Calculated properties

compound; space group; method; result
Pt4Pd5Zn4; I4/m; DFT-r2SCAN; volume of the conventional unit cell (Z = 2) 376.2 Å³
Nb2CrRuN2; P4mm; MACE-MPA-0 (machine-learned potential); "volume of the conventional unit cell (6 atoms) 70.09 Å³; volume per atom 11.68 Å³"
triclinic C14H15IO4S; P-1; r²SCAN+rVV10; volume of the conventional unit cell (Z = 2) 711.9 Å³
hexagonal iridium boride IrB3; P-6m2; DFT-r2SCAN; "volume of the conventional unit cell 34.00 Å³; number of atoms in the cell 4"
rhombohedral rubidium holmium telluride RbHoTe2; R-3m; r²SCAN+rVV10; volume of the conventional unit cell (hexagonal axes, Z = 3) 435.5 Å³
monoclinic HfGeSiO6; P2; MACE-MPA-0 (machine-learned potential); "volume of the conventional unit cell 164.3 Å³; number of atoms in the cell 9"
trigonal magnesium cadmium copper oxide MgCd3Cu2O6; P3m1; DFT-r2SCAN; "volume of the conventional unit cell 162.9 Å³; number of formula units Z 1"
YGaGe; I41md; DFT-r2SCAN; "volume of the conventional unit cell (12 atoms) 247.1 Å³; volume per atom 20.59 Å³"